Within r²SCAN+rVV10 shifted to the HSE06 gap, Cs4HfSe4 (I-42m) is found to have an E_onset (direct absorption, α = 1/μm) of 3.71 eV, a computed absorption threshold measured from the band-gap energy of 0.02 eV, an E_onset (direct absorption, α = 10/μm) of 4.11 eV, a 589 nm absorption coefficient due to k-conserving transitions of 0.00 per μm and a limiting efficiency of a 0.5-micrometre-thick solar cell based on the direct absorption spectrum of 0.5 %. Within r²SCAN+U shifted to the HSE06 gap, BFO (P4mm) is found to have an E_onset (direct absorption, α = 1/μm) of 3.48 eV, a computed absorption threshold measured from the band-gap energy of 0.74 eV, an E_onset (direct absorption, α = 10/μm) of 3.92 eV, a 589 nm absorption coefficient due to k-conserving transitions of 0.00 per μm and a limiting efficiency of a 0.5-micrometre-thick solar cell based on the direct absorption spectrum of 1.1 %. Within r²SCAN shifted to the HSE06 gap, RbNa₂BiF₆ (R3) is found to have an E_onset (direct absorption, α = 1/μm) of 6.38 eV, a computed absorption threshold measured from the band-gap energy of 0.05 eV, an E_onset (direct absorption, α = 10/μm) of 6.68 eV, a 589 nm absorption coefficient due to k-conserving transitions of 0.00 per μm and a limiting efficiency of a 0.5-micrometre-thick solar cell based on the direct absorption spectrum of 0.0 %. Within r²SCAN+rVV10 shifted to the HSE06 gap, NH₄(HBr)Br (Imm2) is found to have an E_onset (direct absorption, α = 1/μm) of 5.76 eV, a computed absorption threshold measured from the band-gap energy of 0.05 eV, an E_onset (direct absorption, α = 10/μm) of 6.19 eV, a 589 nm absorption coefficient due to k-conserving transitions of 0.00 per μm and a limiting efficiency of a 0.5-micrometre-thick solar cell based on the direct absorption spectrum of 0.0 %. C13H23BN2 (P21) was studied in r²SCAN+rVV10 shifted to the HSE06 gap, where its E_onset (direct absorption, α = 1/μm) equals 5.27 eV, its computed absorption threshold measured from the band-gap energy equals 0.05 eV, its E_onset (direct absorption, α = 10/μm) equals 5.33 eV, its 589 nm absorption coefficient due to k-conserving transitions equals 0.00 per μm and its limiting efficiency of a 0.5-micrometre-thick solar cell based on the direct absorption spectrum equals 0.0 %. Sr₃La₄O₉ (Cc) was studied in r²SCAN shifted to the HSE06 gap, where its E_onset (direct absorption, α = 1/μm) equals 5.55 eV, its computed absorption threshold measured from the band-gap energy equals 0.24 eV, its E_onset (direct absorption, α = 10/μm) equals 5.87 eV, its 589 nm absorption coefficient due to k-conserving transitions equals 0.00 per μm and its limiting efficiency of a 0.5-micrometre-thick solar cell based on the direct absorption spectrum equals 0.0 %. Within r²SCAN shifted to the HSE06 gap, Mg3MoN4 (Pmn21) is found to have an E_onset (direct absorption, α = 1/μm) of 4.32 eV, a computed absorption threshold measured from the band-gap energy of 0.07 eV, an E_onset (direct absorption, α = 10/μm) of 4.39 eV, a 589 nm absorption coefficient due to k-conserving transitions of 0.00 per μm and a limiting efficiency of a 0.5-micrometre-thick solar cell based on the direct absorption spectrum of 0.0 %. Ba₂FeO₃Br (P4/nmm) was studied in r²SCAN+U+rVV10 shifted to the HSE06 gap, where its E_onset (direct absorption, α = 1/μm) equals 3.94 eV, its computed absorption threshold measured from the band-gap energy equals 0.11 eV, its E_onset (direct absorption, α = 10/μm) equals 4.04 eV, its 589 nm absorption coefficient due to k-conserving transitions equals 0.00 per μm and its limiting efficiency of a 0.5-micrometre-thick solar cell based on the direct absorption spectrum equals 0.1 %.